Computed values

FeB in Pnma was studied in MACE-MPA-0 (machine-learned potential), where its cell volume V (Z = 4) equals 62.46 Å³.
CuPd4Se8 in R-3m was studied in r2SCAN, where its unit cell volume (hexagonal axes, Z = 3) equals 838.9 Å³ and its volume per atom equals 21.51 Å³.
CsRbN3I in P4212 was studied in r2SCAN, where its cell volume V (12 atoms) equals 344.9 Å³ and its volume per atom equals 28.74 Å³.
Within r²SCANh, CdHgTe2 in Pmn21 is found to have a cell volume V of 295.5 Å³ and a number of formula units Z of 2.
Within PBEsol, InAl5As6 in P3m1 is found to have a cell volume V (Z = 1) of 284.9 Å³.
Within PET-OMat-S (machine-learned potential), In3AlSb3As in Cm is found to have a unit-cell volume of 527.3 Å³, a number of formula units Z of 2 and a volume per atom of 32.96 Å³.
Within PBEsol, Ta3NbAl4 in Pm is found to have a unit cell volume (8 atoms) of 131.4 Å³ and a volume per atom of 16.43 Å³.
In3Se in Imm2 was studied in PBEsol (remark: doubtful: it relaxed to a cell whose proportions differ from the given one's by over 8%), where its volume of the unit cell (Z = 2) equals 207.7 Å³.
LiAl2B6 in P6/mmm was studied in r2SCAN, where its conventional cell volume equals 74.95 Å³, its number of atoms in the cell equals 9 and its volume per atom equals 8.328 Å³.
Within r2SCAN, AmOCl in P4/nmm is found to have a volume of the unit cell (Z = 2) of 109.5 Å³.
Within r2SCAN, MgZrTi2 in P4mm is found to have a unit cell volume of 79.96 Å³ and a number of formula units Z of 1.
Within PET-OMAD-S (machine-learned potential), W2Mo4RuAg in Pmmm is found to have a cell volume V of 122.5 Å³ and a number of atoms in the cell of 8.
Within PET-OMAD-S (machine-learned potential), MgH2 in Pnma is found to have a volume of the conventional unit cell (Z = 4) of 97.29 Å³.
Ge3As4 in I-42m was studied in r2SCAN, where its unit cell volume (14 atoms) equals 328.4 Å³.
Within PET-OMAD-S (machine-learned potential), PbGe11 in P3m1 is found to have a unit cell volume (Z = 1) of 290.1 Å³.
Sc4Ga3PN8 in Pm was studied in PBE, where its unit cell volume (16 atoms) equals 204.1 Å³.
TiAgAl in P63/mmc was studied in PBEsol, where its cell volume V equals 96.93 Å³ and its number of formula units Z equals 2.
CsNaZn2P2 in P4mm was studied in HSE06, where its conventional cell volume equals 148.5 Å³, its number of atoms in the cell equals 6 and its volume per atom equals 24.75 Å³.
HfTi3O8 in Immm was studied in GFN1-xTB (tight binding), where its cell volume V equals 466.7 Å³, its number of formula units Z equals 4 and its volume per atom equals 9.722 Å³.
zircon-type ScAsO4 in I41/amd was studied in r²SCAN0, where its unit cell volume (Z = 4) equals 271.7 Å³ and its volume per atom equals 11.32 Å³.
Within HSE06, SrYAuSeTe2 in Cmcm is found to have a conventional cell volume (Z = 4) of 685.2 Å³.
Within r2SCAN, K3AuSi4 in Pmmn is found to have a unit cell volume (Z = 2) of 467.4 Å³.
Within PET-OMat-S (machine-learned potential), MoW3Si4Ge4 in Immm is found to have a unit cell volume of 348.3 Å³, a number of formula units Z of 2 and a volume per atom of 14.51 Å³.
Th3Ir4Si4 in Immm was studied in r2SCAN, where its conventional cell volume (Z = 2) equals 420.2 Å³.
α-quartz SiO2 was studied in PBEsol, where its unit cell volume (9 atoms) equals 116.1 Å³.
Na3Tb2TmS6 in C2/m was studied in r2SCAN, where its volume of the unit cell equals 540.5 Å³ and its number of atoms in the cell equals 24.
HfNbCP in P4/mmm was studied in vdW-DF-cx, where its unit cell volume equals 56.94 Å³, its number of atoms in the cell equals 4 and its volume per atom equals 14.24 Å³.
Within PBEsol, BaPd2Si2 in P4/nmm is found to have a unit cell volume (10 atoms) of 193.6 Å³.
tetragonal perovskite CsAgF3 was studied in r2SCAN, where its cell volume V (20 atoms) equals 349.7 Å³.
Within r2SCAN, CaSnSe2 in C2/m is found to have a unit cell volume of 214.5 Å³, a number of atoms in the cell of 8 and a volume per atom of 26.82 Å³.
CuZn2GaTe4 in I-42m was studied in r²SCANh, where its volume of the conventional unit cell (Z = 2) equals 446.1 Å³.
Within rev-vdW-DF2, Ti2RhPtPb2 in P-6m2 is found to have a unit-cell volume of 108.6 Å³, a number of atoms in the cell of 6 and a volume per atom of 18.11 Å³.